## SrCuSF in P4/nmm
r2SCAN+D3(BJ) results
heat of formation: -2.36 eV per atom

## FeMo2S4 in No. 15
r2SCAN results
effective mass of holes at 11° to the bc-plane normal: 0.86 m_e
hole effective mass along the b axis: 2.5 m_e
valence-band hole effective mass at an angle of 11° to c: 3.1 m_e

## Bi5MnFe4O15 in P1
r2SCAN+U results
effective electron mass at 3° to the a direction: 46 m_e

## beta-Li2SO4 in No. 14, CB electrons
r2SCAN+SOC results
300 K Seebeck coefficient when doped to 1e+18 carriers per cubic centimeter: -435 μV K⁻¹
300 K Seebeck coefficient when doped to 1e+19 carriers per cubic centimeter: -242 μV K⁻¹
300 K Seebeck coefficient when doped to 1e+20 carriers per cubic centimeter: -84 μV K⁻¹